Simulation summary

Compound  Space group  Method  Unit cell volume (Z = 2) [Å³]  Volume per atom [Å³]
TiWMo2Se4Te4  Cm  r2SCAN+D3(BJ)  557.7  23.24